First-principles data

According to PET-OMAD-S (machine-learned potential), Y2Ru4BCP2 (C2/m) has a unit cell volume of 288.7 Å³ and a number of formula units Z of 2.
According to HSE06 hybrid DFT, SrBi5 (C2/m) has a unit cell volume of 400.6 Å³ and a number of formula units Z of 2.
According to DFT (PBEsol), Ta8Si3C (P-3m1) has a volume of the conventional unit cell (Z = 1) of 196.4 Å³.
According to MACE-MPA-0 (machine-learned potential), rutile iridium dioxide has a unit cell volume (6 atoms) of 66.66 Å³.
According to r2SCAN+D3(BJ), ZnSb2S (R3m) has a cell volume (hexagonal axes, Z = 3) of 328.2 Å³.
At the r2SCAN meta-GGA level, Li2RhGa (F-43m) shows a conventional cell volume of 209.8 Å³ and a number of atoms in the cell of 16.
At the r2SCAN+rVV10 level, Bi2BrCl5 (C2) shows a conventional cell volume of 471.4 Å³ and a number of atoms in the cell of 16.
At the DFT (PBEsol) level, Zn4AlGa3O10 (Fmm2) shows a volume of the unit cell of 758.1 Å³, a number of formula units Z of 4 and a volume per atom of 10.53 Å³.
At the DFT (PBEsol) level, Nb8Mo6IrRu (Fmmm) shows a volume of the unit cell of 1032 Å³, a number of atoms in the cell of 64 and a volume per atom of 16.12 Å³.
According to r2SCAN+rVV10, Ba4SrS5 (Immm) has a unit cell volume of 631.4 Å³ and a number of formula units Z of 2.
According to PET-MAD-S 1.6+D3(BJ) (machine-learned potential), HfPdSi (Pnma) has a unit cell volume of 189.3 Å³ and a number of formula units Z of 4.
According to HSE06+D3, AlSiS3 (P-1) has a volume of the conventional unit cell of 212.2 Å³ and a number of atoms in the cell of 10.
According to MACE-MPA-0 (machine-learned potential), Pb2Cd2ZnSe5 (Cm) has a unit cell volume (Z = 2) of 635.0 Å³.
According to DFT (PBE), Sc2Cr17C2 (C2/m) has a unit cell volume of 520.4 Å³, a number of formula units Z of 2 and a volume per atom of 12.39 Å³.
At the PET-MAD-S 1.6 (machine-learned potential) level, WSO2 (Cmmm) shows a cell volume (24 atoms) of 436.3 Å³.
According to vdW-DF2, lutetium stannate (Lu2Sn2O7) (Fd-3m) has a volume of the unit cell of 1184 Å³ and a number of formula units Z of 8.